DFT results

Li2EuSiS4 [I-42m, no. 121] | DFT (r2SCAN) | magnetisation 0.51 T
Ca2Au3Ga4Sn [P-4m2, no. 115] | DFT (r2SCAN) | width of hyperbolic range 0.00 eV | mean interband ε2 from 800 to 2500 nm 35
I-42m Cu2ZnSiTe4(001) on P63/mmc SrCuAs(10-10) | r2SCAN+rVV10 with HSE06 band edges | valence offset (film less substrate) -0.77 eV | conduction offset (film less substrate) -0.41 eV
InBr2Cl [C2, no. 5] | hybrid DFT (HSE06) | calculated band gap 3.86 eV
V2B [I4/mcm, no. 140] | DFT (r2SCAN) | shear modulus 208 GPa | Young's modulus 490 GPa
CuAlSnSe4 [I-4, no. 82], Co_{Sn}, in the growth that favours it most | r2SCAN+rVV10 with HSE06 band edges | formation energy with Fermi level in mid gap 1.18 eV
TiHg2Cd [P4/mmm] | DFT (r2SCAN) | mean spins with what they induce (Ti) 1.5 μB
Ca2LuSbO6 [R-3, no. 148] | DFT (r2SCAN) | elastic constant (C11) 288 GPa | elastic constant (C12) 115 GPa | elastic constant (C13) 81.5 GPa | elastic constant (C33) 224 GPa | elastic constant (C44) 76.7 GPa | elastic constant (C14) -14.8 GPa
amorphous Si87Sr13 oxynitride with 67% N | r2SCAN+rVV10 (remark: a learned potential made the glass) | Cahill-Pohl minimum thermal conductivity at 300 K 1.3 W/(m K) | Cahill-Pohl minimum thermal conductivity at high temperature 1.7 W/(m K) | longitudinal speed of sound 7.52 km/s | transverse speed of sound 4.30 km/s
Na5LuMo4O16 [I4_1/a, no. 88] | hybrid DFT (HSE06) | calculated least direct gap 5.29 eV | calculated band gap with spin-orbit coupling 5.28 eV
2H-tungsten diselenide, Nb_{W}, in the growth that favours it most | r2SCAN+rVV10 with HSE06 band edges | formation energy with Fermi level in mid gap -0.35 eV
CaAlH5 [P21/c], electrons | r2SCAN with spin–orbit coupling | Seebeck coefficient at 300 K (doping 1e+18 per cm³) -461 μV/K | Seebeck coefficient at 300 K (doping 1e+19 per cm³) -266 μV/K | Seebeck coefficient at 300 K (doping 1e+20 per cm³) -102 μV/K
V5RuGa2 [P-4m2, no. 115] | DFT (r2SCAN) | hydrostatic bulk modulus 203 GPa
K2IrH6 [Fm-3m, no. 225] | DFT (r2SCAN) | formation energy -0.23 eV/atom
YSI [Pmmn, no. 59] | r2SCAN+rVV10 | electron mass (along a) 0.99 m_e | electron mass (along b) 1.1 m_e | electron mass (along c) 2.7 m_e
TmAcWO6 [P312], Mg on Ac's site | r2SCAN with HSE06 band edges | unpaired electrons (charge +2) 1 | unpaired electrons (charge +1) 0.00 | unpaired electrons (charge 0) 1 | unpaired electrons (charge -1) 0.00
KHTeOF4 [P2_1, no. 4], hole carriers | HSE06 with spin–orbit coupling (remark: The holes are so heavy that they may hop rather than move in bands, which the calculation assumes) | Seebeck coefficient at 300 K (doping 1e+18 per cm³) 802 μV/K | Seebeck coefficient at 300 K (doping 1e+19 per cm³) 604 μV/K | Seebeck coefficient at 300 K (doping 1e+20 per cm³) 405 μV/K | Seebeck coefficient at 300 K (doping 1e+21 per cm³) 204 μV/K
NiSnTe [Pmn21] | DFT (r2SCAN) | absorption of a small sphere in water (400 to 700 nm) 11 μm²/μm³ | absorption of a small sphere in water (700 to 1350 nm) 2.5 μm²/μm³
PtAg4Au [P4/mmm, no. 123] | DFT (r2SCAN) | unscreened plasma energy of free electrons 7.47 eV | least unscreened plasma energy over polarisations 6.63 eV | plasmonic quality −ε1/ε2 at 633 nm 1.4 | sunlight absorbed by an opaque piece 24 % | daylight through a 10 nm film 40 % | width of hyperbolic range 0.00 eV
CoAlCl6 [C2/m, no. 12] | r2SCAN+rVV10 | energy relative to the C2 order -0.019 meV/atom
La6Ru2N [P2_1/c, no. 14] | DFT (r2SCAN) | field gradient Vzz (Ru) 12.4 ×10²¹ V/m² | field gradient's asymmetry (Ru) 0.48 | quadrupole coupling size (Ru) 138 MHz | highest NQR line (Ru) 39.8 MHz | field gradient Vzz (N) -0.67 ×10²¹ V/m² | field gradient's asymmetry (N) 0.72
Hf-terminated HfB2(0001)/Sn(100) interface | r2SCAN+rVV10 | work of separation 3.21 J/m² | spacing 2.43 Å
alpha-Y2NCl3 | DFT (r2SCAN) | elastic constant (C44) 15.6 GPa | elastic constant (C55) 22.2 GPa | elastic constant (C66) 36.0 GPa
RuIrF6 [R-3, no. 148] | hybrid DFT (HSE06) | sizes of the largest moments within atomic spheres (Ru) 0.66 μB